Simulation summary

formula; symmetry; system; functional; remark; result
gadolinium gallium garnet (Gd3Ga5O12); -; -; rev-vdW-DF2; -; μ_spin(Gd) 6.83 Bohr magnetons
YCuO2(11-22)/ZnIn2Te4(100) heterostructure; -; -; r2SCAN+rVV10 with HSE06 band edges; -; "Ev(YCuO2) - Ev(ZnIn2Te4) -0.410 eV; Ec(YCuO2) - Ec(ZnIn2Te4) 2.07 eV"
titanium tin oxide Ti9SnO20; C2/m; -; r²SCAN; -; "ε∞ 6.53; refractive index (RI) 2.55; birefringence Δn 0.237; sub-bandgap reflectance 0.191; electronic polarizability 49.2 Å³ per formula unit; largest ωLO among the polar modes 797 1/cm"
Pd-Cu-Ag compound Pd2CuAg; R3m; -; r²SCAN; -; "reflectivity (450 nm) 57 %; reflectivity (550 nm) 60 %; reflectivity (633 nm) 62 %; reflectivity (650 nm) 62 %"
CoAg5; Cmmm; -; PBEsol; not the ground state; "electronic density of states near the Fermi level (within about 0.2 eV) 0.745 states/eV per atom; electron spin polarization in an energy window around EF -64.44 %; modulus of rigidity (Hill average) 39.00 GPa; E_VRH 106.1 GPa; largest on-site spin moment 1.703 Bohr magnetons; Poisson's ratio (Hill) 0.360"
Ti4MnRh3; P4/mmm; -; r²SCAN; -; bulk modulus B 205 GPa
Mg-Y-Au compound MgYAu4; F-43m; -; r2SCAN+rVV10; -; enthalpy of formation -0.51 eV/atom
AmCl3; P63/m; -; r²SCAN; -; volume magnetization μ0M 0.69 T
Ca-Mg-Bi compound CaMgBi; I4/mmm; -; HSE12+SOC; -; average volume per atom 28.3 A^3/atom
BaSnGeAs2; P4_2mc; temperature: 300, bands: hse06, carriers: electrons, doping: 19; AMSET without the carriers' screening of phonons (r2SCAN's bands fitted to HSE06's, with spin-orbit coupling); -; "AMSET thermopower at n = 10¹⁹ cm⁻³ and T = 300 K -280 μV/K; n-type PF_max at 300 K calculated with AMSET 16.4 μW/(cm K²); maximum n-type power factor along the best axis at 300 K (AMSET) 22.7 μW/(cm K²); best-to-worst-axis S²σ ratio at 300 K from AMSET, at the electron concentration that maximizes the best-axis S²σ 5.6; maximum n-type thermoelectric figure of merit at 300 K for an assumed κL 0.34"
thallium uranium sulfide Tl3US4; Cmmm; -; HSE06; -; computed band gap Eg 0.95 eV
Mn-Ni-Al compound MnNi4Al3; R-3m; -; r²SCAN; -; magnetic moment 0.00 μB per atom
Cs2La2PaS6; C2/m; -; HSE06; -; computed band gap Eg 1.99 eV
La-Zn-In-Ga compound LaZnInGa2; Imm2; -; PBEsol; -; "electronic density of states near the Fermi level (within about 0.2 eV) 0.264 states/eV per atom; modulus of rigidity (Hill average) 36.68 GPa; E_VRH 94.29 GPa; isotropically averaged Drude plasma energy 3.476 eV; (ρλ)_avg over directions 30.20 10⁻¹⁶ Ω m²; Poisson's ratio (Hill) 0.285"
Rb2PdTe3O12; R-3m; -; HSE06; -; computed band gap Eg 2.96 eV
silver indium fluoride AgInF4; C2/c; -; r²SCAN; -; average volume per atom 14.4 A^3/atom
potassium thallium indium bromide K3Tl4InBr8; R-3m; -; r2SCAN+rVV10; -; "3p orbital population per K atom (occupied states) 6.0; K 3p-band center vs. VBM (occupied states) -13.48 eV; 6s orbital population per Tl atom (occupied states) 2.0; Tl 6s-band center vs. VBM (occupied states) -4.57 eV; 6p orbital population per Tl atom (occupied states) 0.8; 5s orbital population per In atom (occupied states) 1.9"
C13H7Cl2N2O2; P-1; -; r2SCAN+rVV10; -; splitting between the top valence band and the next same-spin band 0.57 eV
Zr-Fe-Pt compound ZrFePt2; P4/mmm; -; r²SCAN; -; "4d orbital population per Zr atom (occupied states) 3.1; zirconium 4d band centre (filled states only, Fermi level at zero) -3.59 eV; 3d orbital population per Fe atom (occupied states) 6.7; iron 3d band centre (filled states only, Fermi level at zero) -2.80 eV; 5d orbital population per Pt atom (occupied states) 8.9; platinum 5d band centre (filled states only, Fermi level at zero) -4.27 eV"
cesium rubidium chromium oxide Cs3RbCr2O8; P-3m1; -; r²SCAN; -; "minimum Cr–O interatomic distance 1.62 Å; minimum Rb–O interatomic distance 2.79 Å; minimum Cs–O interatomic distance 2.93 Å"
KTaF6; Fm-3m; -; r²SCAN; -; "3p orbital population per K atom (occupied states) 6.0; K 3p-band center vs. VBM (occupied states) -8.22 eV; 5d orbital population per Ta atom (occupied states) 2.0; Ta 5d-band center vs. VBM (occupied states) -2.48 eV; 2p orbital population per F atom (occupied states) 5.5; F 2p-band center vs. VBM (occupied states) -1.07 eV"
TaNi5Al4; P4/mmm; -; PET-OMat-S (machine-learned potential); -; bulk modulus B 167 GPa
Ir8As23P; Pm; -; r²SCAN; -; bulk modulus B 145 GPa
C18H12; P21/c; -; r2SCAN+rVV10; -; "minimum C–H interatomic distance 1.08 Å; NN C–C separation 1.36 Å"
Y4AsS3; I4/mmm; -; r²SCAN; -; "daylight transmittance of a 10 nm film 87 %; width of the photon-energy range with hyperbolic dispersion 0.00 eV; mean imaginary part of the interband dielectric function from 800 to 2500 nm 2.8"
SbTe3; C2/m; -; r2SCAN+rVV10; -; "⟨V_Bader⟩(Sb) 28.0 Å³; ⟨V_Bader⟩(Te) 32.3 Å³"
HoAs(100)/MgO(100) stack; -; -; r2SCAN+rVV10 with HSE06 band edges; "this method failed a lab check: a barrier's change between two metals on one substrate; 4f levels left out"; "Schottky barrier Φn 2.86 eV; Schottky barrier Φp 3.84 eV"
AgTe2Se3; Immm; -; r2SCAN+rVV10; -; "real part of the dielectric function at 633 nm -12; imaginary part of the relative permittivity at 633 nm 22"
copper vanadium oxide CuV2O6; P-1; uniaxial [001] strain of -0.5%; HSE06; -; minimum optical phonon frequency ω_min at the Γ point (imaginary modes negative) 97.74 1/cm
Ca4ScAsS4; I4/mmm; -; r²SCAN; -; "shear modulus of elasticity 47 GPa; elastic modulus (E) 114 GPa"
SrWO4(001)/trigonal Si3N4(10-10) heterostructure; -; -; r2SCAN+rVV10 with HSE06 band edges; -; "Ev(SrWO4) - Ev(Si3N4) -2.93 eV; Ec(SrWO4) - Ec(Si3N4) -3.13 eV"
Li3BO3; P2_1/c; -; PBE; of the electrons alone, at long wavelengths; "refractive index (RI) 1.62; birefringence Δn 0.0805"